DFT results

With r2SCAN+rVV10 and r2SCAN, we obtain for Re<sub>2</sub>O<sub>5</sub>(SO<sub>4</sub>)<sub>2</sub> in Pba2 a hole Fröhlich coupling constant of 8.84 and a mean polar LO phonon energy of 59 meV.
With r2SCAN+U, we obtain for Zn<sub>2</sub>Mo<sub>3</sub>O<sub>8</sub> (zinc molybdenum oxide) in P6<sub>3</sub>mc a hole Fröhlich coupling constant of 4.57 and a mean polar LO phonon energy of 64 meV.
With DFT-r2SCAN, we obtain for GaVO4 in Cmcm a hole Fröhlich coupling constant of 2.85, an E<sub>b</sub> (hole polaron) of 215 meV, a hole polaron effective mass of 3.5 m_0 and a mean polar LO phonon energy of 73 meV.
With DFT-r2SCAN, we obtain for neodymium orthoborate in P-1 a hole Fröhlich coupling constant of 5.73 and a mean polar LO phonon energy of 58 meV.
With DFT-r2SCAN, we obtain for Ta2FePtSn2 in I-42d a hole Fröhlich coupling constant of 0.512, an E<sub>b</sub> (hole polaron) of 17 meV and a mean polar LO phonon energy of 32 meV.
Calculations on Zr<sub>2</sub>Ru<sub>3</sub>Sb<sub>2</sub> (zirconium ruthenium antimonide) in R3m with DFT-r2SCAN yield a hole Fröhlich coupling constant of 0.258, an E<sub>b</sub> (hole polaron) of 8.3 meV, a hole polaron effective mass of 0.50 m_0 and a mean polar LO phonon energy of 32 meV.
With DFT-r2SCAN, we obtain for zinc azide in C2 a hole Fröhlich coupling constant of 4.73, an E<sub>b</sub> (hole polaron) of 163 meV, a hole polaron effective mass of 6.4 m_0 and a mean polar LO phonon energy of 33 meV.
Calculations on Ag<sub>6</sub>TaVSe<sub>8</sub> (silver tantalum vanadium selenide) in P-4m2 with r2SCAN+rVV10 and r2SCAN yield a hole Fröhlich coupling constant of 0.311, an E<sub>b</sub> (hole polaron) of 6.2 meV, a hole polaron effective mass of 0.71 m_0 and a mean polar LO phonon energy of 20 meV.
With DFT-r2SCAN, we obtain for CaNbO2N in Pmc21 a hole Fröhlich coupling constant of 2.61, an E<sub>b</sub> (hole polaron) of 205 meV and a mean polar LO phonon energy of 76 meV.
With DFT-r2SCAN, we obtain for lead uranate in Pbcm a hole Fröhlich coupling constant of 2.86, an E<sub>b</sub> (hole polaron) of 129 meV, a hole polaron effective mass of 1.7 m_0 and a mean polar LO phonon energy of 44 meV.
Calculations on W<sub>3</sub>Se<sub>4</sub>S<sub>2</sub> in P-6m2 with r2SCAN+rVV10 and r2SCAN yield a hole Fröhlich coupling constant of 0.014, an E<sub>b</sub> (hole polaron) of 0.45 meV and a hole polaron effective mass of 0.80 m_0.
Calculations on Sr<sub>2</sub>ZnP<sub>2</sub> (strontium zinc phosphide) in Cmc2<sub>1</sub> with r2SCAN+rVV10 and r2SCAN yield a hole Fröhlich coupling constant of 0.953, an E<sub>b</sub> (hole polaron) of 29 meV, a hole polaron effective mass of 0.50 m_0 and a mean polar LO phonon energy of 31 meV.